Computed values

Q: What does TASK give for a chalcopyrite LiAlTe2(110) slab (15.7 Å film)?
A: The surface EA is 2.80 eV.